Crystal	Space group	Method	Remark	Magnetic moment per formula unit [μB]
TaCo	P-6m2	PBEsol	another spin order may be lower	0.76
Ti2Fe2RhIrGa2	P-4m2	r2SCAN	-	0.00
NaMoO₂	R-3m	r2SCAN+U	-	0.00
LuRh₃B₂	P6/mmm	r2SCAN	-	0.00
Nb2VS6	P-31m	LDA	another spin order may be lower	1.06
Zn2Ga2S5	C2	r2SCAN+rVV10	-	0.00
K₃CeP₂	Ibam	r2SCAN+rVV10	-	0.00
Ga₁₅RuSi₁₆O₄₈	Cm	r2SCAN	the magnetic order is undecided	1.00